First-principles data

DFT-r2SCAN gives BaMg2Cu in Cmcm a conventional cell volume of 440.2 Å³ and a number of formula units Z of 4. DFT-r2SCAN gives Al3La4BaSi7 in P-6m2 a conventional cell volume (Z = 1) of 350.4 Å³.